Simulation summary

compound	symmetry	functional	result
tetragonal K2 Se4 Sn1 Sr1	I-42m	r²SCAN+rVV10 shifted to the HSE06 gap	long-wavelength refractive index 2.29; ε_inf 5.23; optical constant n at 589 nm 2.46; long-wavelength birefringence 0.056; optical birefringence at 589 nm 0.062; reciprocal dispersive power 8.5
monoclinic C10H18O4S2	P21/c	r²SCAN+rVV10 shifted to the HSE06 gap	long-wavelength refractive index 1.64; ε_inf 2.69; optical constant n at 589 nm 1.66; long-wavelength birefringence 0.103; optical birefringence at 589 nm 0.116; reciprocal dispersive power 45
monoclinic Ag1 O6 Ta2	C2/m	r²SCAN shifted to the HSE06 gap	long-wavelength refractive index 2.44; ε_inf 5.98; long-wavelength birefringence 0.737; optical birefringence at 589 nm 5.939; E_onset (direct absorption, α = 1/μm) 2.05 eV
triclinic C14H10FN3O	P-1	r²SCAN+rVV10 shifted to the HSE06 gap	long-wavelength refractive index 1.98; ε_inf 3.91; optical constant n at 589 nm 2.24; long-wavelength birefringence 0.885; optical birefringence at 589 nm 1.401; E_onset (direct absorption, α = 1/μm) 2.50 eV
orthorhombic Cd1 F1 Na2 O4 P1	Pnma	r²SCAN shifted to the HSE06 gap	long-wavelength refractive index 1.59; ε_inf 2.52; optical constant n at 589 nm 1.60; long-wavelength birefringence 0.009; optical birefringence at 589 nm 0.010; reciprocal dispersive power 62
C32H24N2O2	C2	r²SCAN+rVV10 shifted to the HSE06 gap	long-wavelength refractive index 1.87; ε_inf 3.48; optical constant n at 589 nm 1.97; long-wavelength birefringence 0.182; optical birefringence at 589 nm 0.223; reciprocal dispersive power 8.8
BaPuBr6	R-3	r²SCAN+rVV10 shifted to the HSE06 gap	long-wavelength refractive index 1.93; ε_inf 3.74; optical constant n at 589 nm 2.15; long-wavelength birefringence 0.032; optical birefringence at 589 nm 0.177; E_onset (direct absorption, α = 1/μm) 2.12 eV
Cs6H3ClF2	C2/m	r²SCAN+rVV10 shifted to the HSE06 gap	long-wavelength refractive index 1.63; ε_inf 2.65; optical constant n at 589 nm 1.66; long-wavelength birefringence 0.005; optical birefringence at 589 nm 0.006; reciprocal dispersive power 28